DFT results

## Sm2MgS4 [No. 227]
DFT (r2SCAN) results
remark: 4f moments left out
magnetic moment: 0.00 μB per formula unit

## PbLa2S4 [No. 9]
r2SCAN+rVV10 results
net moment: 0.00 μB/formula unit

## KNaSO4 [No. 156]
DFT (r2SCAN) results
magnetic moment: 0.00 μB/formula unit

## Ce4Ni2C4N [Pmmm]
DFT (r2SCAN) results
remark: the magnetic order is undecided
magnetic moment: 1.01 μB/formula unit

## CePt4P2 [Pnma]
DFT (r2SCAN) results
total magnetic moment: 0.00 μB per formula unit

## In2AlO4 [P-3m1]
DFT (r2SCAN) results
magnetic moment per formula unit: 0.00 μB

## La3Ni2Pt7 [No. 166]
DFT (r2SCAN) results
magnetic moment: 1.36 μB/formula unit

## Y7Ni2B4C7 [No. 139]
DFT (r2SCAN) results
total magnetic moment: 0.00 μB per formula unit

## Be4P2S [No. 119]
r2SCAN+rVV10 results
net moment m per formula unit: 0.00 μ_B

## Mn4VO5 [I4/m]
r2SCAN+U results
total spin moment: 0.00 μB per formula unit

## CuCoMnO4 [No. 91]
r2SCAN+U results
magnetic moment: 3.00 μB/formula unit

## KBiFe2O5 [No. 123]
r2SCAN+rVV10 results
magnetic moment: 0.00 μB per formula unit

## Gd2Zn2O5 [R-3m]
DFT (r2SCAN) results
magnetic moment: 0.00 μB per formula unit

## Fe3Co2Pd [No. 123]
optB88-vdW results
remark: another spin order may be lower
magnetic moment per formula unit: 12.25 μB

## Y5Co2Rh [No. 140]
DFT (r2SCAN) results
net magnetic moment: 0.00 μB/formula unit

## D019 Ni3In
AM05 results
total spin moment: 0.46 μB/formula unit

## ScGaO3 [No. 160]
DFT (r2SCAN) results
total magnetic moment: 0.00 μB per formula unit

## Mn2GeO5 [No. 15]
r2SCAN+U+rVV10 results
total magnetic moment per formula unit: 0.00 μB

## CaCu5-type LaCo5 [No. 191]
DFT (r2SCAN) results
total spin moment: 7.85 μB per formula unit

## Li2Ni6IrH9 [No. 162]
DFT (r2SCAN) results
total magnetic moment per formula unit: 0.00 μB

## K4CuO2I2 [Ibam]
r2SCAN+rVV10 results
magnetic moment: 0.00 μB/formula unit

## mercury(I) perrhenate [No. 2]
r2SCAN+rVV10 results
net magnetic moment: 0.00 μB/formula unit

## LaCuBi2 [No. 63]
DFT (r2SCAN) results
total magnetic moment: 0.00 μB per formula unit

## Mo5Ge3 [No. 193]
hybrid DFT (HSE06) results
net magnetic moment: 2.17 μB/formula unit

## RaVSi2O7 [No. 139]
r2SCAN+U results
total spin moment: 0.00 μB per formula unit

## manganese chromite [No. 227]
r2SCAN+U results
magnetic moment: 1.00 μB/formula unit

## Mn6TiO12 [P-1]
r2SCAN+U results
net magnetic moment: 22.00 μB per formula unit

## Ca2Pd3Ge [No. 166]
DFT (r2SCAN) results
magnetic moment per formula unit: 0.00 μB

## Co2PtCu2 [No. 71]
DFT (PBEsol) results
remark: another spin order may be lower
total magnetic moment: 3.40 μB per formula unit

## KLi7Ni2O6 [No. 12]
DFT (r2SCAN) results
net moment: 0.00 μB/formula unit

## α-AgF2 [Pbca]
r2SCANh results
net magnetic moment: 0.00 μB per formula unit

## RuCo4Si5 [No. 65]
MS-B86bl results
remark: another spin order may be lower
net moment m per formula unit: 3.27 μ_B